Simulation summary

At the r²SCAN+U level, Tl3NpI8 [C222, #21] shows a Np–I nearest-neighbor distance of 3.02 angstrom and a Tl–I nearest-neighbor distance of 3.13 angstrom.
At the DFT (PBEsol) level, a neutral N interstitial in Sr3PtSn3 [P-1, #2] (relative to the pure elements, supercell of 28 atoms) shows an energy of formation of 0.22 eV.
At the r²SCAN+rVV10 level, calcium chloride iodide [C2/m, #12] shows a conduction-band effective mass of 1.20 m₀.
According to r2SCAN meta-GGA, Sr2Pd3Ag [R-3m, #166] has a V_zz(Sr) of -0.13 ×10²¹ V/m², a Sr-site field-gradient asymmetry parameter of 0.00, an absolute value of the nuclear quadrupole coupling constant of strontium of 0.936 MHz, a maximum strontium nuclear quadrupole resonance (NQR) frequency of 0.156 MHz, a V_zz(Pd) of -11.6 ×10²¹ V/m² and a Pd-site field-gradient asymmetry parameter of 0.26.